First-principles data

With phonons alone in PBEsol, at 300 K, we obtain for YB2C2 (space group P4/mbm, #127) a mean free path of electrons at 300 K of 11.2 nm. Calculations on YMgCd intermetallic (space group P-62m, #189) with phonons alone in r2SCAN, at 300 K yield a mean free path of electrons at 300 K of 4.92 nm and a phonon-limited resistivity at 300 K in r2SCAN, with any correction for spin-orbit coupling of 45.82 μΩ cm. With phonons alone in PBEsol, at 300 K, we obtain for YZr4N4 (space group I4/m) a mean free path of electrons at 300 K of 6.6 nm. Calculations on the titanium aluminum carbide Ti4AlC3 (space group P63/mmc, #194) with phonons alone in PBEsol, at 300 K yield a mean free path of electrons at 300 K of 14.5 nm.